First-principles data

We ran r2SCAN+rVV10 with HSE06 band edges on orthorhombic Sr$_{3}$P$_{4}$(100) on top of cubic bismuth orthosilicate (110) and found that its valence offset (film less substrate) is 2.54 eV and its conduction offset (film less substrate) is -0.792 eV.
We ran r2SCAN+rVV10 with HSE06 band edges on P42/nmc HfO2(001) on P-4m2 InGaP2(001) [zincblende (100)] and found that its valence offset (film less substrate) is -4.18 eV and its conduction offset (film less substrate) is 0.34 eV.
We ran r2SCAN+rVV10 with HSE06 band edges on monoclinic lanthanum niobate (010) on top of tetragonal Si$_{3}$Ge(112) [diamond structure (110)] and found that its valence offset (film less substrate) is -4.13 eV and its conduction offset (film less substrate) is 0.31 eV.
We ran r2SCAN+rVV10 with HSE06 band edges on Pa-3 MgSe2(110) on P42/nmc HfO2(100) and found that its valence offset (film less substrate) is 2.75 eV and its conduction offset (film less substrate) is -0.890 eV.
When trigonal GST(0001) on top of hexagonal sodium arsenide (0001) is calculated with r2SCAN+rVV10 with HSE06 band edges, the valence offset (film less substrate) is -0.10 eV and the conduction offset (film less substrate) is -0.49 eV.
When orthorhombic silver sulfate (111) on top of tetragonal hafnium silicate (110) is calculated with r2SCAN+rVV10 with HSE06 band edges, the valence offset (film less substrate) is 1.31 eV and the conduction offset (film less substrate) is -2.82 eV.
When monoclinic ScAl$_{3}$N$_{4}$(010) [wurtzite (11-20)] on top of rhombohedral barium orthovanadate (0001) is calculated with r2SCAN+rVV10 with HSE06 band edges, the valence offset (film less substrate) is 1.63 eV and the conduction offset (film less substrate) is 1.33 eV.
We ran HSE06 on F-43m ZnTe(110) on F-43m GaSb(110) and found that its valence offset (film less substrate) is -0.75 eV. In experiments on the interface of GaSb with ZnTe, the valence band offset is 0.34 eV (in size, crystalline ZnTe on GaSb(110), photoemission).
We ran r2SCAN+rVV10 with HSE06 band edges on rhombohedral barium hexafluorostannate (10$\bar{1}$0) on top of tetragonal tungsten trioxide (001) and found that its valence offset (film less substrate) is -3.21 eV and its conduction offset (film less substrate) is 2.88 eV.
When cubic lithium chloride (100) on top of cubic aluminum phosphide (100) is calculated with r2SCAN+rVV10 with HSE06 band edges, the valence offset (film less substrate) is -3.12 eV and the conduction offset (film less substrate) is 2.51 eV.
We ran r2SCAN+rVV10 with HSE06 band edges on hexagonal aluminum nitride (0001)A on top of monoclinic manganese phosphorus trisulfide (001), fit 2 and found that its valence offset (film less substrate) is -0.943 eV and its conduction offset (film less substrate) is 1.71 eV.
We ran r2SCAN+rVV10 with HSE06 band edges on orthorhombic bismuth tantalate (010) on top of orthorhombic gadolinium scandate (110) (remark: 4f levels left out) and found that its valence offset (film less substrate) is 0.52 eV and its conduction offset (film less substrate) is -1.54 eV.